[r2SCAN with HSE06 band edges] Os on amorphous HfO2 (remark: a learned potential made the glass; doubtful): barrier height Φ_Bp = 3.468 eV
[r2SCAN with hybrid band edges] amorphous Ho0.7Si0.3O1.41N0.16 on GaN (remark: a learned potential made the glass; 4f levels left out): valence band offset (hole barrier) = 0.602 eV
[r2SCAN with HSE06 band edges] HfSiO₄/NiTl interface (remark: a learned potential made the glass; doubtful): barrier height Φ_Bp = 4.729 eV
[r2SCAN with HSE06 band edges] HfO₂/BaNb interface (remark: a learned potential made the glass; doubtful): barrier height Φ_Bp = 4.627 eV